## strontium selenite (SrSeO₃) (P2₁/c)
DFT-r2SCAN results
elastic constant C11: 71.7 GPa
elastic constant C12: 27.2 GPa
elastic constant C13: 26.5 GPa
elastic constant C22: 139 GPa
elastic constant C23: 29.9 GPa
elastic constant C33: 123 GPa